DFT results

Task: estimate the DFT-r2SCAN result for MnPtAs [F-43m].
Answer: magnetic moment 4.12 μB/formula unit